MnV2B4 [Immm] by r²SCAN+rVV10 (remark: doubtful) → unit cell volume 117.2 Å³, number of atoms in the cell 14
Nb2MoRu [Fm-3m] by AM05 → unit cell volume (Z = 4) 252.8 Å³
CO2 [Pnma] by HSE06+D3 (remark: doubtful: two programs disagree under rVV10) → unit cell volume 183.8 Å³, number of atoms in the cell 12, volume per atom 15.32 Å³
Ru6Al4SiGe [C2/m] by r²SCAN → unit cell volume 314.2 Å³, number of formula units Z 2
Zn8Ge8Te8SO47 [P1] by r²SCANh → unit cell volume (Z = 1) 784.1 Å³
Pd2CuZn5 [I4/mmm] by r²SCAN → unit cell volume (16 atoms) 217.6 Å³
HfSi2N4 [P21/m] by PET-OMAD-S (machine-learned potential) → unit cell volume 171.5 Å³, number of atoms in the cell 14, volume per atom 12.25 Å³
K2HSeI [P21/m] by GGA-PBEsol → unit cell volume 319.6 Å³, number of atoms in the cell 10
Mg2Cd3S3Te2 [R3m] by r²SCAN → unit cell volume (hexagonal axes, 30 atoms) 846.2 Å³
Pd9Be7Al2 [Cmmm] by r²SCAN → unit cell volume (36 atoms) 427.3 Å³
Ti4Ni2C [Fd-3m] by r²SCAN → unit cell volume 1463 Å³, number of formula units Z 16, volume per atom 13.06 Å³
In2AlP3 [Cmc21] by r²SCAN → unit cell volume 573.0 Å³, number of atoms in the cell 24